Formula & Symmetry & Case & Functional & Remark & Result \\
\hline
tetragonal ThOS(001)/cubic La₂Sn₂O₇(100) interface & - & - & r2SCAN+rVV10 & - & W_sep 0.98 J m-2; shortest nearest-neighbor distance across the interface 2.40 Å; interface dipole (ID) 1.20 eV \\
Rb₂KZrTeBrF₄ & I4mm, No. 107 & - & r2SCAN & - & volume 28.1 Å³/atom \\
Y₃BiRu₄O₁₄ & R-3m, No. 166 & - & r2SCAN & may be too low, without LO-TO splitting & largest phonon frequency in the Brillouin zone 700 1/cm \\
TiWB₂ & Amm2, No. 38 & - & PET-OMat-S (machine-learned potential) & - & formation enthalpy -0.77 eV atom⁻¹ \\
K₂PrNpO₆ & Fm-3m, No. 225 & - & r2SCAN shifted to the HSE06 gap & 4f levels left out & zero-frequency electronic refractive index 1.99; ε∞ 3.95; RI at 589 nm 2.06; Abbe coefficient 19; absorption threshold for vertical transitions at α = 1 μm⁻¹ 4.06 eV; calculated absorption onset energy minus bandgap 0.86 eV \\
W2Fe6C & Pmmm & - & r2SCAN with spin-orbit coupling, self-consistent & - & magnetic anisotropy constant K (r²SCAN, self-consistent) 3.90 MJ/m³; magnetocrystalline anisotropy energy (MAE) per magnetic atom from self-consistent r²SCAN calculations 0.439 meV \\
Ta₄AuC₃ & P6₃/mmc, No. 194 & - & r2SCAN & - & resistivity × MFP, worst axis 24.3 ×10⁻¹⁶ Ω m² \\
tetragonal TiAl₃(001)/tetragonal BaTiO₃(110) interface & - & - & r2SCAN+rVV10 & - & shortest nearest-neighbor distance across the interface 1.83 Å; interface dipole (ID) 0.60 eV \\
PbAt2 & P63mc & - & r2SCAN+rVV10 & - & energy above the convex hull 0.0 meV per atom; density 7.79 g/cm3; formation energy with SOC -0.420 eV atom⁻¹ \\
BiSc2SbO8 & Cmmm & - & r2SCAN & - & frequency of the strongest IR mode 381 1/cm; intensity of the strongest IR band 3982 km/mol; total infrared intensity 11871 km/mol; frequency of the highest polar LO mode 768 1/cm \\
Ti₂GaGe₃(110) slab & Amm2, No. 38 & 7.7 Å film & r2SCAN & - & work function 4.34 eV \\
Cs7Fe2O8 & P21/c & - & HSE06 & - & magnitude of the largest Fe magnetic moment within atomic spheres 3.04 Bohr magnetons; magnitude of the largest O magnetic moment within atomic spheres 0.13 Bohr magnetons \\
ordered Rb₂Se₀.₅Te₀.₅ & R-3m, No. 166 & point defect Se(Te) (q = 0), 24-atom cell & GW (G0W0@r2SCAN) & - & calculated largest gap near EF 3.126 eV; calculated energy gap between occupied and unoccupied states 3.126 eV \\
SrCa₅Cd₂O₈ & Cmmm, No. 65 & - & HSE06 & - & calculated energy gap including spin-orbit interaction 3.31 eV \\
La₂YTe₄ & I-42d, No. 122 & - & r2SCAN+rVV10 & - & interband ε2 at 0.5 eV 8.3; interband ε2 at 0.75 eV 10; interband ε2 at 1 eV 3.6; interband ε2 at 1.25 eV 3.0; interband ε2 at 1.5 eV 2.9; interband ε2 at 2 eV 2.5 \\
NASICON-type AgSn₂(PO₄)₃ & - & 119Sn Mössbauer parameters & r2SCAN & - & δ(Sn) relative to CaSnO₃ or SnO₂ -0.37 mm/s; quadrupole splitting ΔEQ of Sn 0.02 mm/s; Sn-site Vzz -0.23 ×10²¹ V/m²; η of the EFG at Sn 0.00 \\